DFT results

With r²SCAN, we obtain for orthorhombic tungsten monophosphide a volume of the conventional unit cell of 116.3 Å³ and a number of formula units Z of 4. With MACE-MPA-0 (machine-learned potential), we obtain for MgScGa (P6₃/mmc, hexagonal) a volume of the conventional unit cell of 115.1 Å³ and a number of formula units Z of 2. Calculations on RbBe₂F₅ (C2, monoclinic) with HSE yield a volume of the conventional unit cell (16 atoms) of 239.3 Å³ and a volume per atom of 14.96 Å³. Calculations on ZrBe₈Si₇As₄P₁₂ (P1, triclinic) with HSE yield a volume of the conventional unit cell (Z = 1) of 561.6 Å³.